{"compound": "SnO2 (tin(IV) oxide)", "space_group": "P3_121, No. 152", "method": "PET-OMAD-S (machine-learned potential)", "volume of the unit cell [Å³]": 148.3, "number of formula units Z": 3}
{"compound": "rhombohedral perovskite lanthanum aluminium oxide", "method": "PBE", "volume of the unit cell (hexagonal axes, Z = 6) [Å³]": 334.8}